Task: estimate the DFT-r2SCAN result for Hf$_{2}$Zn$_{3}$In [Fmmm, #69].
Answer: n(In 5p) per atom summed over filled states 3.0 and mean energy of the filled indium 5p states measured from the Fermi level -3.10 eV

Q: What does DFT-r2SCAN give for Ti$_{2}$CoNiPt$_{2}$Al$_{2}$ [P$\bar{4}$m2, #115]?
A: The n(Ti 3d) per atom summed over filled states is 2.9, the mean energy of the filled titanium 3d states measured from the Fermi level is -2.83 eV, the n(Co 3d) per atom summed over filled states is 7.8, the mean energy of the filled cobalt 3d states measured from the Fermi level is -2.59 eV, the n(Ni 3d) per atom summed over filled states is 8.9 and the mean energy of the filled nickel 3d states measured from the Fermi level is -1.99 eV.

Q: What does r²SCAN+rVV10 give for C$_{13}$H$_{9}$BrF$_{5}$N [Pc, #7]?
A: The n(Br 4p) per atom summed over filled states is 5.7, the Br 4p-band center vs. VBM (occupied states) is -0.23 eV, the n(F 2p) per atom summed over filled states is 5.2 and the F 2p-band center vs. VBM (occupied states) is -6.36 eV.

Q: What does DFT-r2SCAN give for Sr$_{4}$InGa$_{2}$ [R$\bar{3}$m, #166]?
A: The n(Ga 4p) per atom summed over filled states is 3.0 and the mean energy of the filled gallium 4p states measured from the Fermi level is -1.03 eV.

Task: estimate the DFT-r2SCAN result for CdC$_{7}$H$_{2}$O$_{6}$·3H$_{2}$O [P1, #1].
Answer: n(Cd 4d) per atom summed over filled states 10, Cd 4d-band center vs. VBM (occupied states) -5.77 eV, n(H 1s) per atom summed over filled states 0.4, H 1s-band center vs. VBM (occupied states) -6.40 eV, n(C 2p) per atom summed over filled states 2.4 and C 2p-band center vs. VBM (occupied states) -5.33 eV

Q: What does DFT-r2SCAN give for Sc$_{6}$Ag$_{2}$Al [Immm, #71]?
A: The n(Sc 3d) per atom summed over filled states is 1.8, the mean energy of the filled scandium 3d states measured from the Fermi level is -1.18 eV, the n(Ag 4d) per atom summed over filled states is 9.7, the mean energy of the filled silver 4d states measured from the Fermi level is -5.70 eV, the n(Al 3p) per atom summed over filled states is 2.9 and the mean energy of the filled aluminum 3p states measured from the Fermi level is -2.07 eV.

Task: estimate the DFT-r2SCAN result for Sr$_{2}$Ir$_{3}$InGa$_{4}$ [P$\bar{4}$m2, #115].
Answer: n(Ga 4s) per atom summed over filled states 1.2, mean energy of the filled gallium 4s states measured from the Fermi level -6.78 eV, n(Ga 4p) per atom summed over filled states 2.2 and mean energy of the filled gallium 4p states measured from the Fermi level -3.26 eV

Q: What does DFT-r2SCAN give for Zr$_{2}$Pt$_{9}$Ag [P4/mmm, #123]?
A: The n(Zr 4d) per atom summed over filled states is 2.9, the mean energy of the filled zirconium 4d states measured from the Fermi level is -3.71 eV, the n(Pt 5d) per atom summed over filled states is 9.0, the mean energy of the filled platinum 5d states measured from the Fermi level is -3.37 eV, the n(Ag 4d) per atom summed over filled states is 9.8 and the mean energy of the filled silver 4d states measured from the Fermi level is -4.26 eV.

Q: What does DFT-r2SCAN give for Pr2Pd2In [P4/mbm]?
A: The n(In 5p) per atom summed over filled states is 2.1 and the mean energy of the filled indium 5p states measured from the Fermi level is -1.91 eV.

Task: estimate the DFT-r2SCAN result for Y$_{3}$TiPt$_{12}$ [P4/mmm, #123].
Answer: n(Y 4d) per atom summed over filled states 2.2, mean energy of the filled yttrium 4d states measured from the Fermi level -3.39 eV, n(Ti 3d) per atom summed over filled states 2.7, mean energy of the filled titanium 3d states measured from the Fermi level -2.96 eV, n(Pt 5d) per atom summed over filled states 9.0 and mean energy of the filled platinum 5d states measured from the Fermi level -3.21 eV

Task: estimate the r²SCAN+rVV10 result for Zn$_{3}$AsI$_{3}$ [Pm, #6].
Answer: n(Zn 3d) per atom summed over filled states 10, Zn 3d-band center vs. VBM (occupied states) -6.72 eV, n(As 4s) per atom summed over filled states 1.8, As 4s-band center vs. VBM (occupied states) -10.33 eV, n(As 4p) per atom summed over filled states 4.6 and As 4p-band center vs. VBM (occupied states) -1.86 eV

Task: estimate the DFT-r2SCAN result for Hf2WFe5B2 [P4/mbm].
Answer: n(B 2p) per atom summed over filled states 2.7 and mean energy of the filled boron 2p states measured from the Fermi level -4.20 eV

Q: What does r²SCAN+U give for SrCo2Fe(PO4)3 [Imma]?
A: The n(Co 3d) per atom summed over filled states is 7.2, the Co 3d-band center vs. VBM (occupied states) is -2.53 eV, the n(Fe 3d) per atom summed over filled states is 5.6, the Fe 3d-band center vs. VBM (occupied states) is -6.60 eV, the n(P 3p) per atom summed over filled states is 1.0 and the P 3p-band center vs. VBM (occupied states) is -5.99 eV.

Task: estimate the DFT-r2SCAN result for Mg$_{2}$Ni$_{5}$P$_{3}$ [Cmc2$_{1}$, #36].
Answer: n(Ni 3d) per atom summed over filled states 8.9, mean energy of the filled nickel 3d states measured from the Fermi level -2.35 eV, n(P 3p) per atom summed over filled states 4.2 and mean energy of the filled phosphorus 3p states measured from the Fermi level -5.22 eV

Q: What does DFT-r2SCAN give for MnInZrS$_{3}$ [Cmcm, #63]?
A: The n(S 3p) per atom summed over filled states is 4.7 and the mean energy of the filled sulfur 3p states measured from the Fermi level is -4.35 eV.

Task: estimate the r²SCAN+rVV10 result for Cl8In2KRb [I-4, tetragonal].
Answer: n(In 5p) per atom summed over filled states 1.3, n(Cl 3p) per atom summed over filled states 5.5 and Cl 3p-band center vs. VBM (occupied states) -1.02 eV

Q: What does r²SCAN+U give for YFe(AsO$_{4}$)$_{2}$ [I$\bar{4}$m2, #119]?
A: The n(Y 4d) per atom summed over filled states is 1.1, the Y 4d-band center vs. VBM (occupied states) is -2.80 eV, the n(Fe 3d) per atom summed over filled states is 5.6, the Fe 3d-band center vs. VBM (occupied states) is -6.12 eV, the n(As 4s) per atom summed over filled states is 0.5 and the As 4s-band center vs. VBM (occupied states) is -8.14 eV.

Q: What does r²SCAN+U give for LiMnF$_{4}$ [P2$_{1}$/c, #14]?
A: The n(Mn 3d) per atom summed over filled states is 4.7, the Mn 3d-band center vs. VBM (occupied states) is -3.70 eV, the n(F 2p) per atom summed over filled states is 5.7 and the F 2p-band center vs. VBM (occupied states) is -3.81 eV.

Q: What does r²SCAN+rVV10 give for CeYbSe3 [Cmcm]?
A: The n(Se 4p) per atom summed over filled states is 4.5 and the mean energy of the filled selenium 4p states measured from the Fermi level is -2.30 eV.

Task: estimate the DFT-r2SCAN result for La$_{3}$AcRu [C2/m, #12].
Answer: n(La 5d) per atom summed over filled states 2.1, mean energy of the filled lanthanum 5d states measured from the Fermi level -1.35 eV, n(La 4f) per atom summed over filled states 0.1, mean energy of the filled lanthanum 4f states measured from the Fermi level -1.68 eV, n(Ac 6d) per atom summed over filled states 2.2 and mean energy of the filled actinium 6d states measured from the Fermi level -1.16 eV

Task: estimate the DFT-r2SCAN result for Sr$_{3}$ScIrO$_{6}$ [R$\bar{3}$c, #167].
Answer: n(Sc 3d) per atom summed over filled states 1.3, Sc 3d-band center vs. VBM (occupied states) -3.87 eV, n(Ir 5d) per atom summed over filled states 7.1, Ir 5d-band center vs. VBM (occupied states) -2.67 eV, n(O 2p) per atom summed over filled states 5.1 and O 2p-band center vs. VBM (occupied states) -3.70 eV

Q: What does DFT-r2SCAN give for HfTiCuZn [F$\bar{4}$3m, #216]?
A: The n(Zn 3d) per atom summed over filled states is 9.9 and the mean energy of the filled zinc 3d states measured from the Fermi level is -7.40 eV.

Task: estimate the DFT-r2SCAN result for VMnIrZn [F-43m].
Answer: n(Zn 3d) per atom summed over filled states 9.9 and mean energy of the filled zinc 3d states measured from the Fermi level -7.61 eV

Task: estimate the DFT-r2SCAN result for Y$_{3}$FeAl$_{3}$Sn$_{2}$ [P$\bar{6}$2m, #189].
Answer: n(Sn 5s) per atom summed over filled states 1.2, mean energy of the filled tin 5s states measured from the Fermi level -7.85 eV, n(Sn 5p) per atom summed over filled states 3.0 and mean energy of the filled tin 5p states measured from the Fermi level -2.54 eV

Task: estimate the DFT-r2SCAN result for VW$_{4}$Si$_{10}$ [I4/mmm, #139].
Answer: n(V 3d) per atom summed over filled states 4.2, mean energy of the filled vanadium 3d states measured from the Fermi level -1.84 eV, n(W 5d) per atom summed over filled states 5.5, mean energy of the filled tungsten 5d states measured from the Fermi level -3.24 eV, n(Si 3p) per atom summed over filled states 2.7 and mean energy of the filled silicon 3p states measured from the Fermi level -4.87 eV

Task: estimate the r²SCAN+U result for CsBaCoF$_{6}$ [Imma, #74].
Answer: n(Cs 5p) per atom summed over filled states 6.0, Cs 5p-band center vs. VBM (occupied states) -4.80 eV, n(Ba 5p) per atom summed over filled states 5.9, Ba 5p-band center vs. VBM (occupied states) -8.91 eV, n(Co 3d) per atom summed over filled states 6.6 and Co 3d-band center vs. VBM (occupied states) -4.42 eV

Task: estimate the r²SCAN+rVV10 result for TiMo$_{2}$Te$_{6}$ [C2/m, #12].
Answer: n(Te 5p) per atom summed over filled states 4.2 and mean energy of the filled tellurium 5p states measured from the Fermi level -3.01 eV

Task: estimate the r²SCAN+rVV10 result for C18H24CuN12O10V2 [P-1].
Answer: n(O 2p) per atom summed over filled states 4.4, O 2p-band center vs. VBM (occupied states) -3.71 eV, n(N 2p) per atom summed over filled states 3.6, N 2p-band center vs. VBM (occupied states) -5.87 eV, n(H 1s) per atom summed over filled states 0.6 and H 1s-band center vs. VBM (occupied states) -7.52 eV

Q: What does DFT-r2SCAN give for AgTi$_{3}$S$_{6}$ [R$\bar{3}$, #148]?
A: The n(Ag 4d) per atom summed over filled states is 9.7, the mean energy of the filled silver 4d states measured from the Fermi level is -4.25 eV, the n(Ti 3d) per atom summed over filled states is 2.7, the mean energy of the filled titanium 3d states measured from the Fermi level is -3.64 eV, the n(S 3p) per atom summed over filled states is 4.6 and the mean energy of the filled sulfur 3p states measured from the Fermi level is -3.78 eV.

Q: What does DFT-r2SCAN give for Au$_{2}$InGa$_{2}$ [P2$_{1}$/m, #11]?
A: The n(Au 5d) per atom summed over filled states is 9.6, the mean energy of the filled gold 5d states measured from the Fermi level is -5.23 eV, the n(In 5s) per atom summed over filled states is 1.2, the mean energy of the filled indium 5s states measured from the Fermi level is -5.67 eV, the n(In 5p) per atom summed over filled states is 2.0 and the mean energy of the filled indium 5p states measured from the Fermi level is -3.96 eV.

Q: What does r²SCAN+rVV10 give for La$_{6}$BiAs$_{3}$P$_{2}$ [C2/m, #12]?
A: The n(La 5d) per atom summed over filled states is 1.9, the n(La 4f) per atom summed over filled states is 0.2, the mean energy of the filled lanthanum 4f states measured from the Fermi level is -1.25 eV, the n(Bi 6s) per atom summed over filled states is 1.6, the mean energy of the filled bismuth 6s states measured from the Fermi level is -10.00 eV and the n(Bi 6p) per atom summed over filled states is 3.7.

Task: estimate the r²SCAN+U result for Li$_{4}$Co$_{2}$OF$_{7}$ [Pc, #7].
Answer: n(Co 3d) per atom summed over filled states 7.0, Co 3d-band center vs. VBM (occupied states) -3.35 eV, n(O 2p) per atom summed over filled states 5.1, O 2p-band center vs. VBM (occupied states) -2.46 eV, n(F 2p) per atom summed over filled states 5.8 and F 2p-band center vs. VBM (occupied states) -3.92 eV